At the DFT (LDA) level, ZrVSSe3 (space group P3m1, no. 156) (remark: another spin order may be lower) shows a magnetic moment of 0.91 μB per formula unit.